Calculated properties

Formula & Symmetry & Functional & Calculated band gap [eV] \\
\hline
Li3NpBr8 & C2/m & hybrid DFT (HSE06) & 0.95 \\
Ga3AlPSb3 & Amm2 & TASK & 0.33 \\